Simulation summary

At the r²SCAN+rVV10 level, Cmcm YGe(001) on F-43m BP(110) shows a shortest distance across of 2.18 Å and an interface dipole of -2.32 eV. At the r²SCAN+rVV10 level, an Ag(111) (Fm-3m)/K2Se(111) (Fm-3m) junction shows a shortest distance across of 2.97 Å and an interface dipole of 2.55 eV. According to r²SCAN+rVV10, a Sb2Te(0001) (P-3m1)/LaBO3(011) (Pnma) junction has a shortest distance across of 3.07 Å and an interface dipole of 0.46 eV. According to r²SCAN+rVV10, P4/mmm MnPt(001) on Pbam Bi2Al4O9(001) has a shortest distance across of 2.14 Å and an interface dipole of 1.13 eV.